Simulation summary

1. monoclinic Ca2 O8 W3 (space group Cm, monoclinic), electrons in the conduction band: r²SCAN+U + spin-orbit coupling Seebeck coefficient at 600 K (doping 1e+18 per cm³) -801 μV/K, Seebeck coefficient at 600 K (doping 1e+19 per cm³) -603 μV/K, Seebeck coefficient at 600 K (doping 1e+20 per cm³) -404 μV/K, Seebeck coefficient at 600 K (doping 1e+21 per cm³) -203 μV/K
2. monoclinic Li1 S3 V1 (space group Cm, monoclinic): PBEsol (remark: doubtful: two programs disagree under PBEsol) Poisson's ratio (Hill average) 0.388, transverse speed of sound in a polycrystal 1.401 km/s, elastic Debye temperature 170.6 K
3. Ga3AlSbAs3 (space group Pmm2): SCAN (remark: doubtful: it includes the strain energy of another functional's geometry) formation energy -0.33 eV per atom
4. Ba6TeSe2S3 (space group C2/m): r²SCAN+rVV10 and r²SCAN hole Frohlich coupling 2.68, hole polaron binding 71 meV, hole polaron mass 1.3 m_e, mean longitudinal polar phonon 25 meV
5. TiNiSi-type HoPdAl: r2SCAN quadrupole coupling size (Al) 4.27 MHz, highest NQR line (Al) 1.19 MHz
6. tetragonal As2 Ce1 Mn2 O2 Pu1 (space group P4mm, tetragonal): r2SCAN site moments (Ce) -0.87 μB, site moments (Pu) 4.34 μB
7. AgInO2(01-12)/hexagonal CdS(10-10): r²SCAN+rVV10 work of separation 0.99 J/m², shortest distance across 2.30 Å, interface dipole -0.59 eV
8. hexagonal Cs1 Mo3 Se3 (space group P6_3/m, hexagonal): r²SCAN+rVV10 interband ε2 (3 eV) 13, interband ε2 (5 eV) 9.5
9. orthorhombic Cr1 Cu1 Ge5 Ti4 (space group I222, orthorhombic): r2SCAN formation energy -0.44 eV per atom
10. monoclinic scandium(III) sulfide (space group C2/m, monoclinic): r2SCAN formation energy -2.16 eV per atom [measured: Sc2S3 (Fddd): formation enthalpy -1171.5 kJ/mol (298 K)]
11. tetragonal In1 Pt9 V2 (space group P4/mmm, tetragonal): r2SCAN (remark: metallic, and in good metals electrons carry most of the heat) bulk over shear modulus 2.57, longitudinal sound speed 4.52 km/s, transverse sound speed 2.29 km/s, mean sound speed 2.56 km/s, Debye temperature 308 K, minimum lattice thermal conductivity 0.82 W/(m K)
12. orthorhombic Mn2 Pt1 Rh1 (space group Pmmm, orthorhombic): r2SCAN (remark: the crystal is unstable) energy to give off solid Mn 0.81 eV per Mn atom
13. monoclinic As1 Ru2 Sb1 Ta2 (space group Pm, monoclinic): r2SCAN mean Bader basin volume (Ta) 15.3 Å³, mean Bader basin volume (Ru) 19.1 Å³, mean Bader basin volume (Sb) 22.0 Å³, mean Bader basin volume (As) 19.7 Å³
14. tetragonal Al1 Cu2 Pd1 Se4 (space group I-42m, tetragonal): r2SCAN states at the Fermi level per eV per atom of its element (Cu 3d) 0.36, states at the Fermi level per eV per atom of its element (Pd 4d) 1.18, states at the Fermi level per eV per atom of its element (Al 3p) 0.081, states at the Fermi level per eV per atom of its element (Se 4p) 0.58
15. tetragonal Ag2 Al1 Ga1 Te4 (space group I-4, tetragonal): HSE06 + spin-orbit coupling undoped conductivity over relaxation time (a, 900 K) 0.00039 ×10¹⁸ per Ω m s, undoped conductivity over relaxation time (c, 900 K) 0.00038 ×10¹⁸ per Ω m s
16. monoclinic Ge2 La6 S1 Se3 (space group C2/m, monoclinic): r²SCAN+rVV10 volume 28.7 Å³ per atom
17. TaGaF3 (space group Pm-3m): HSE06 (remark: doubtful: a missing or small moment may come from starting with too little spin, or none) calculated band gap 0.00 eV
18. cubic Nb6 Rh1 Sn1 (space group Pm-3, cubic): r2SCAN plasma frequency 3.22 eV, rms Fermi velocity 2.19 ×10⁵ m/s, resistivity times mean free path 11.8 ×10⁻¹⁶ Ω m²
19. monoclinic Pd1 S12 Ti6 (space group C2/m, monoclinic): r2SCAN nearest neighbours (Ti–S) 2.39 Å, nearest neighbours (Pd–S) 2.50 Å
20. monoclinic Hf2 Ni2 Pd2 Sb4 Zr1 (space group Pm, monoclinic): r2SCAN shear modulus 41.4 GPa, Young's modulus 111 GPa, Poisson ratio 0.34, density 9.64 g/cm³, hydrostatic bulk modulus 113 GPa, universal anisotropy index 0.36
21. Gd3ZrO5N (space group Cmc21): HSE06 calculated least direct gap 3.04 eV, calculated band gap with spin-orbit coupling 3.03 eV, density 7.53 g/cm³, energy above competing phases 79 meV/atom
22. KCu2ICl2 (space group P21/m): r²SCAN+rVV10 shifted to the HSE06 gap refractive index at 589 nm (at 33° from c) 1.99, refractive index at 589 nm (along b) 2.00, refractive index at 589 nm (at 12° from a) 2.09
23. tetragonal Ga6 Hf1 Zr1 (space group P4/mmm, tetragonal): vdW-DF2 (remark: doubtful) density of states within about 0.2 eV of the Fermi level 0.474 states/eV per atom
24. Ce2Ir3Si5 (space group Ibam), 193Ir Mössbauer spectrum: r2SCAN mean isomer shift against Ir metal 0.54 mm/s
25. hexagonal Ir3 Pt3 V2 (space group P-6m2, hexagonal): r2SCAN Curie temperature 132 K, mean field temperature 202 K, Curie Weiss temperature 202 K, magnon bandwidth 255 meV
26. La2Ag3Ga4Al (space group P-4m2): r2SCAN reflectance (450 nm) 52 %, reflectance (550 nm) 52 %, reflectance (633 nm) 58 %, reflectance (650 nm) 59 %
27. orthorhombic calcium silicon nitride, Al_{Si} center, site 8c at 0.18 0.23 0.44, in the growth that favours it most: r²SCAN with HSE06 band edges (remark: further charges may be stable) formation energy with Fermi level at valence band top (charge 0) 2.18 eV, formation energy with Fermi level at valence band top (charge -1) 2.84 eV
28. orthorhombic Al3 Ca2 Si4 (space group Cmc2_1, orthorhombic): r2SCAN states at the Fermi level per eV per atom of its element (Ca 3d) 0.24, states at the Fermi level per eV per atom of its element (Al 3p) 0.26, states at the Fermi level per eV per atom of its element (Si 3p) 0.23
29. cubic Be3 Te4 Zn1 (space group P-43m, cubic): r2SCAN lowest optical phonon at the zone centre (negative if imaginary) 80.97 cm⁻¹
30. rhombohedral Mg1 S2 Sc1 (space group R-3m, rhombohedral), V_{Mg}× center, 28-atom cell: HSE06 density of states within about 0.4 eV of the Fermi level 0.311 states/eV per atom
31. monoclinic Ba1 Bi1 Cu1 F7 (space group Pc, monoclinic): r2SCAN volume 14.3 Å³ per atom
32. orthorhombic Cs2 Li1 O4 P1 (space group Cmc2_1, orthorhombic): r2SCAN rms displacement along one axis at 0 K (Cs) 0.046 Å, rms displacement along one axis at 0 K (Li) 0.082 Å, rms displacement along one axis at 0 K (P) 0.046 Å, rms displacement along one axis at 0 K (O) 0.066 Å